DFT results

| compound | space group | case | functional | remark | result | lab value |
|---|---|---|---|---|---|---|
| TiNb$_4$C$_4$ | I4/m, no. 87 | - | PBEsol | - | lowest optical phonon at the zone centre (negative if imaginary) 208.9 cm⁻¹ | - |
| strontium trisulfide | Aea2, no. 41 | - | PBEsol | - | lowest optical phonon at the zone centre (negative if imaginary) 37.66 cm⁻¹ | - |
| aluminium antimonide | - | -3.6% biaxial strain in the (001) plane | PET-MAD-S 1.6 (machine-learned potential) | - | lowest optical phonon at the zone centre (negative if imaginary) 317.6 cm⁻¹; mean lattice thermal conductivity at 300 K 45.87 W/(m K); lattice thermal conductivity across the c axis at 300 K 43.27 W/(m K); lattice thermal conductivity along the c axis at 300 K 51.07 W/(m K); mean lattice thermal conductivity at 300 K with a single isotope of each element 46.88 W/(m K) | AlSb (F-43m): thermal conductivity = 60 W/(m K) (298 K, undoped); unstrained AlSb (zincblende, F-43m): thermal conductivity = 57 W/(m K) (298 K) |
| CsRbCa$_2$As$_2$ | P4mm, no. 99 | - | r2SCAN | - | lowest optical phonon at the zone centre (negative if imaginary) 46.16 cm⁻¹; mean electronic relative permittivity 5.328; long-wavelength refractive index (mean over directions) 2.308; birefringence (extraordinary less ordinary index) -0.104 | - |
| KSiO$_2$H | Cmcm, no. 63 | - | SevenNet-0 (machine-learned potential) | doubtful: it relaxed to a cell whose proportions differ from the given one's by over 8% | lowest optical phonon at the zone centre (negative if imaginary) -102.2 cm⁻¹ | - |
| TiMnRhGe | F-43m | - | PBEsol | - | lowest optical phonon at the zone centre (negative if imaginary) 216.6 cm⁻¹ | - |
| RbNaGe2H6 | Pm | - | PBEsol | - | lowest optical phonon at the zone centre (negative if imaginary) 56.66 cm⁻¹; mean electronic relative permittivity 4.155; long-wavelength refractive index (mean over directions) 2.038 | - |
| InSn | P4/mmm, no. 123 | at 4 GPa | optB88-vdW | - | lowest optical phonon at the zone centre (negative if imaginary) 25.14 cm⁻¹ | - |